Computed values

| formula | space group | method | remark | hole mass in HSE06, in the heaviest direction [mₑ] |
|---|---|---|---|---|
| Sr₂Cd₂SbAsF₂ | R3m, No. 160 | hybrid DFT (HSE06) | or more | 50 |